We ran r2SCAN meta-GGA on CoMnScSbO6 [R3, no. 146] and found that its total magnetic moment is 2.0 μB/formula unit.
We ran r2SCAN+rVV10 on AgInZrTe4 [C2] and found that its net magnetic moment per f.u. is 0.00 μ_B.
When h-yttrium orthoferrite [P63/mmc, no. 194] is calculated with GGA-PBEsol (remark: not the ground state), the magnetic moment per formula unit is 4.15 μB.
When Ra2CeUO6 [Fm-3m, no. 225] is calculated with r2SCAN+U, the magnetic moment per formula unit is 0.00 μB.
When NaLaPo2 [Fd-3m, no. 227] is calculated with r2SCAN+rVV10, the net magnetic moment is 0.00 μB/formula unit.
We ran HSEsol on K2Li3InTe4 [P42/nnm, no. 134] and found that its total spin moment is 0.00 μB/formula unit.
When Fe4Ni5 [I4/m] is calculated with GGA-PBEsol (remark: another spin order may be lower), the total magnetic moment is 13.40 μB per formula unit.
We ran r2SCAN meta-GGA on spinel-type lithium molybdate and found that its magnetic moment per formula unit is 0.00 μB.
When VPtSe2Te2 [P3m1, no. 156] is calculated with PBEsol+SOC (remark: another spin order may be lower), the magnetic moment per formula unit is 1.41 μB.
We ran r2SCAN meta-GGA on SrIr3B2 [P6/mmm, no. 191] and found that its magnetic moment per formula unit is 0.00 μB.
When europium(II) hydride [Pnma, no. 62] is calculated with HSE06 hybrid DFT, the total spin moment per formula unit is 7.00 μB.
When KCuZrSe3 [Cmcm] is calculated with HSE06 hybrid DFT, the net magnetisation is 0.00 μB per formula unit.